{"compound": "LaFe2Ge2", "space_group": "I4/mmm", "method": "r2SCAN", "cell volume (Z = 2) [Å³]": 171.7}
{"compound": "PtPb2", "space_group": "Fm-3m", "method": "r2SCAN", "volume of the conventional unit cell [Å³]": 308.4, "number of atoms in the cell": 12}
{"compound": "LaPtGe2Sn", "space_group": "I4mm", "method": "AM05", "unit-cell volume (10 atoms) [Å³]": 216.7}
{"compound": "Y4O3S3", "space_group": "P2/m", "method": "PBEsol", "unit cell volume [Å³]": 181.2, "number of atoms in the cell": 10}
{"compound": "TaNb2CN2", "space_group": "P3m1", "method": "PBEsol", "cell volume V [Å³]": 65.03, "number of atoms in the cell": 6}
{"compound": "LaAgOSe", "space_group": "P4/nmm", "method": "vdW-DF2", "unit cell volume [Å³]": 177.8, "number of formula units Z": 2, "volume per atom [Å³]": 22.22}
{"compound": "LuScSi2O7", "space_group": "C2", "method": "MACE-MPA-0+D3(BJ) (machine-learned potential)", "unit cell volume [Å³]": 265.0, "number of formula units Z": 2}
{"compound": "BaAuAl2Ge", "space_group": "I4mm", "method": "r²SCAN+SOC", "unit-cell volume [Å³]": 223.5, "number of formula units Z": 2, "volume per atom [Å³]": 22.35}
{"compound": "Hf3Ru", "space_group": "Immm", "method": "SevenNet-l3i5 (machine-learned potential)", "volume of the unit cell (8 atoms) [Å³]": 157.9}
{"compound": "La4CoNi3", "space_group": "Pmm2", "method": "r2SCAN", "cell volume [Å³]": 181.4, "number of formula units Z": 1}
{"compound": "Hf2PSe2", "space_group": "R-3m", "method": "r2SCAN", "conventional cell volume (hexagonal axes, 15 atoms) [Å³]": 338.6, "volume per atom [Å³]": 22.57}
{"compound": "Pt5InAs", "space_group": "P4/mmm", "method": "PBE", "unit cell volume [Å³]": 117.9, "number of formula units Z": 1}
{"compound": "BaSrRuCdO6", "space_group": "Cm", "method": "PBEsol", "conventional cell volume [Å³]": 273.0, "number of atoms in the cell": 20}
{"compound": "KNa2AuO2", "space_group": "C2/c", "method": "r2SCAN", "conventional cell volume (Z = 4) [Å³]": 452.4}
{"compound": "CaFeRuO4", "space_group": "Pmc21", "method": "r²SCAN+U", "unit cell volume [Å³]": 301.8, "number of atoms in the cell": 28}
{"compound": "Ca2MgP2", "space_group": "Cmc2_1", "method": "r2SCAN", "unit cell volume (Z = 4) [Å³]": 471.2, "volume per atom [Å³]": 23.56}